First-principles data

Ga$_4$O$_9$V$_2$ (space group C2/c, monoclinic) | Boltzmann equation in r2SCAN+U (remark: without scattering by spins) | ratio of maximum to minimum directional lattice thermal conductivity at 300 K from the Boltzmann transport equation with r2SCAN+U 1.26 | κ$_{lat}$ along the lowest-conductivity axis (T = 300 K, BTE, r²SCAN+U) 7.52 W/(m·K) | average κ$_{lat}$ (r2SCAN+U, 300 K) 8.50 W/(m·K)